compound  symmetry  theory  result
Ir2PtNiSi4  Amm2  PET-OMat-S (machine-learned potential)  cell volume V 216.8 Å³; number of formula units Z 2
Ca4ThGe3  P-31m  DFT-r2SCAN  cell volume V (Z = 2) 453.3 Å³
TeO3  P6322  optB88-vdW  cell volume V (8 atoms) 90.94 Å³
AgMgPdSn  F-43m, #216  DFT (LDA)  cell volume V (Z = 4) 270.4 Å³
Ga2AlN3  C2/c, #15  DFT-PBEsol  cell volume V (Z = 4) 217.2 Å³
CdS  R3m, #160  AM05  cell volume V (hexagonal axes) 450.9 Å³; number of formula units Z 9
W2IrCuAl2  F222, #22  PET-OMAD-S (machine-learned potential)  cell volume V (Z = 4) 354.9 Å³
PbSi5C2  Amm2, #38  DFT-r2SCAN  cell volume V (16 atoms) 264.7 Å³; volume per atom 16.54 Å³
NiTe2  Pa-3, #205  DFT-r2SCAN  cell volume V (Z = 4) 270.8 Å³; volume per atom 22.57 Å³
Zr3Mn6P5  Pmmn, #59  DFT-r2SCAN  cell volume V (Z = 2) 395.1 Å³
SrCuSi  P4/nmm, #129  MS-B86bl  cell volume V 132.0 Å³; number of atoms in the cell 6
Cs2LiIr(CN)6  Fm-3m  DFT-r2SCAN  cell volume V (Z = 4) 1231 Å³
Mg2Au5Ga  Pbam  DFT-r2SCAN  cell volume V (16 atoms) 274.1 Å³
HfZrS4  P2/m, #10  SevenNet-l3i5+D3(BJ) (machine-learned potential)  cell volume V 131.1 Å³; number of formula units Z 1
TlBiCr2O8  P-3, #147  DFT-r2SCAN  cell volume V 204.8 Å³; number of atoms in the cell 12; volume per atom 17.07 Å³
Ca6SbP5  P31m, #157  DFT (LDA)  cell volume V 287.1 Å³; number of atoms in the cell 12
Cd4TeSe2S  I-42m  DFT-r2SCAN  cell volume V 469.1 Å³; number of atoms in the cell 16; volume per atom 29.32 Å³
RuAsP  P2/m, #10  DFT-PBEsol  cell volume V (6 atoms) 92.60 Å³
YOF  P4/nmm, #129  DFT-PBEsol  cell volume V 68.59 Å³; number of atoms in the cell 6; volume per atom 11.43 Å³
Ba2Ta7O8S2  I4/mmm  DFT-r2SCAN  cell volume V 579.1 Å³; number of formula units Z 2
Li(H2SeO3)(HSeO3)  Pc, #7  rVV10  cell volume V 262.3 Å³; number of atoms in the cell 24; volume per atom 10.93 Å³
LiAgGa2  Fm-3m, #225  DFT-PBEsol  cell volume V (16 atoms) 252.6 Å³; volume per atom 15.79 Å³
AgSn2Sb  R-3m, #166  MACE-MPA-0 (machine-learned potential)  cell volume V (hexagonal axes, Z = 3) 322.1 Å³; volume per atom 26.84 Å³
Rb2CuCl3  Pnma  HSEsol  cell volume V 667.0 Å³; number of formula units Z 4